Formula	Symmetry	System	Method	Remark	Result
Al5Cu4Rh	P4/mmm	-	vdW-DF3-opt2	-	density of states within about 0.2 eV of the Fermi level 0.294 states/eV per atom
Ga2NiLi	P4/mmm	-	r2SCAN+rVV10	-	redness a* less yellowness b* -5.0
PdCs2I2Br4	I4/mmm	holes	HSE06 with spin–orbit coupling	-	highest power factor over relaxation time (300 K) 8.4 ×10¹⁰ W/(m K² s); highest power factor over relaxation time (600 K) 21 ×10¹⁰ W/(m K² s); highest power factor over relaxation time (900 K) 31 ×10¹⁰ W/(m K² s)
Ag2YbSe2	P-3m1	-	r²SCAN	-	absorption of a small sphere in water (400 to 700 nm) 5.8 μm²/μm³; absorption of a small sphere in water (700 to 1350 nm) 3.8 μm²/μm³
PdCoSr2N	P4/mmm	-	SG4	-	volume 19.7 Å³/atom
SnZn3Cu4	Im-3m	-	r²SCAN	-	ratio of the second-greatest to the greatest of the three principal plasma energies 1; share of sunlight that a flat surface absorbs 27 %; transmittance of daylight through a film 10 nm thick 16 %; plasmonic quality −ε1/ε2 at 633 nm 0.47; reflectance at 633 nm 69 %; contrast of the reflectance between polarisations at 633 nm 0 points
amorphous 57.1In2O3·21.4Al2O3·21.4ZnO	-	-	r²SCAN	a learned potential made the glass	static dielectric constant 15.2
Rh2AgF11	I4/mcm	-	r²SCAN	-	net magnetic moment 0.29 μB/atom
Pd6NiMn	P4/mmm	-	r²SCAN	-	density 10.8 g/cm³
Cr2CoCuTe6	R3m	-	r2SCAN+rVV10	-	largest atomic moment 3.08 μB; magnetisation 0.27 T; size of the spin polarisation at Fermi level 20 %; lead of parallel spins over the best other order 7 meV per magnetic atom
La5Sn3	P63/mcm	-	r²SCAN	-	thermal pressure at 300 K (a) 1.3 MPa/K; thermal pressure at 300 K (b) 1.3 MPa/K; thermal pressure at 300 K (c) 1.5 MPa/K
AlCo2Gd2	Immm	-	r²SCAN	-	absorption of a small sphere in water (400 to 700 nm) 17 μm²/μm³; absorption of a small sphere in water (700 to 1350 nm) 5.3 μm²/μm³
UNb3O10	Fddd	-	r2SCAN+U	-	elastic constant (C11) 356 GPa; elastic constant (C12) 120 GPa; elastic constant (C13) 37.3 GPa; elastic constant (C22) 308 GPa; elastic constant (C23) 37.7 GPa; elastic constant (C33) 352 GPa
La2GeB2O8	Pbcn	-	r²SCAN	-	energy above hull 2 meV/atom; cohesive energy 6.60 eV/atom; density 5.43 g/cm³
In3Se2S2	C2/m	-	r2SCAN+rVV10	-	daylight through a 10 nm film 80 %; width of hyperbolic range 0.67 eV; mean interband ε2 from 800 to 2500 nm 5.1
AlIn2NaCl6	P-3m1	-	r2SCAN+rVV10	-	electron density of states mass 1.9 m_e; effective density of conduction states at 300 K 6.8e+19 per cm³; distance to the next conduction band 0.42 eV; hole mass 1.5 m_e; hole density of states mass 7.9 m_e; effective density of valence states at 300 K 5.6e+20 per cm³
GaMg2CuSe4	I-42m	-	the study of doping limits (r2SCAN, against HSE06's band edges)	-	n-type doping limit below the conduction-band bottom 0.57 eV; p-type doping limit above the valence-band top 0.61 eV
Ni3Dy2P3O	P4/nmm	-	r²SCAN	-	formation energy -1.56 eV/atom
ZrY2CaO6	R3	absolute temperature 600 K	r²SCAN	-	cubic forces at classical thermal displacements percent of harmonic 21; four phonon percent of heat carrying phonons scattering 6; tunnelling percent of conductivity 12
Sn2Al2S5	Pna2_1	-	r²SCAN	-	largest longitudinal e 0.78 C/m²; largest longitudinal d 19.9 pC/N; largest shear d 24.2 pC/N; size of hydrostatic d 6.2 pC/N; largest longitudinal g 93.6 mV m/N; largest thickness coupling k2 5.9 %
Al4Ga3AgLa2	P-4m2	-	r²SCAN	-	resistivity times mean free path along worst axis 73.3 ×10⁻¹⁶ Ω m²
CuNiLaSi2	P4/nmm	under biaxial strain of +0.5% in the (001) plane	GGA-PBEsol	-	density of states within about 0.2 eV of the Fermi level 0.400 states/eV per atom; energy relative to the unstrained cell 0.491 meV/atom; mean in-plane stress, positive in tension 0.946 GPa
RuBiTe	P2_1/c	absolute temperature 300 K	r²SCAN	-	lattice thermal conductivity (a) 11 W/(m K); lattice thermal conductivity (b) 11 W/(m K); lattice thermal conductivity (c) 11 W/(m K)
ICl3	P-1	-	r2SCAN+rVV10 shifted to the HSE06 gap	-	refractive index at 589 nm (at 51° from a) 1.66; refractive index at 589 nm (at 31° from c) 2.63; refractive index at 589 nm (at 37° from b) 2.67